Computed values

At the r²SCAN+U level, BiMgNi2O6 (R3) shows a Drude plasma energy ħΩ_p of 1.90 eV, a root-mean-square Fermi velocity of 2.77 ×10⁵ m/s, a figure of merit ρ_0λ of 40.1 ×10⁻¹⁶ Ω m², a ħω_p,min of 1.75 eV, a max. plasma freq. of 2.17 eV and a product of bulk resistivity and mean free path (ρ_0λ) along the optimal axis of 33.4 ×10⁻¹⁶ Ω m².

At the r²SCAN+rVV10 level, Ca5Zn2Bi5 (C2/m) shows a Drude plasma energy ħΩ_p of 2.30 eV, a root-mean-square Fermi velocity of 4.02 ×10⁵ m/s, a figure of merit ρ_0λ of 41.6 ×10⁻¹⁶ Ω m², a ħω_p,min of 1.52 eV, a max. plasma freq. of 2.83 eV and a product of bulk resistivity and mean free path (ρ_0λ) along the optimal axis of 29.0 ×10⁻¹⁶ Ω m².

According to DFT (r2SCAN), Hf2Nb3Ga4 (P2_1/c) has a Drude plasma energy ħΩ_p of 2.41 eV, a root-mean-square Fermi velocity of 2.66 ×10⁵ m/s, a figure of merit ρ_0λ of 24.4 ×10⁻¹⁶ Ω m², a ħω_p,min of 2.18 eV, a max. plasma freq. of 2.68 eV and a product of bulk resistivity and mean free path (ρ_0λ) along the optimal axis of 19.6 ×10⁻¹⁶ Ω m².

According to DFT (r2SCAN), Sc6O5 (C2/m) has a Drude plasma energy ħΩ_p of 3.10 eV, a root-mean-square Fermi velocity of 3.10 ×10⁵ m/s, a figure of merit ρ_0λ of 16.8 ×10⁻¹⁶ Ω m², a ħω_p,min of 2.80 eV, a max. plasma freq. of 3.43 eV and a product of bulk resistivity and mean free path (ρ_0λ) along the optimal axis of 14.1 ×10⁻¹⁶ Ω m².